Formula & Symmetry & Functional & Remark & Result \\
\hline
As$_3$Ca$_2$PSi$_2$ & C2 & HSE & - & net magnetic moment 0.00 μB/formula unit \\
L12 Mn3Ge & Pm-3m & WC & other calculations of this phase find no net moment & total magnetic moment per formula unit 7.00 μB \\
AlNi$_{12}$Pt$_3$ & P4/mmm & r²SCAN & - & net moment per formula unit 9.08 μB \\
Cs$_3$Np$_2$Se$_6$Y & C2/m & r2SCAN+rVV10 & - & total magnetic moment per formula unit 8.00 μB \\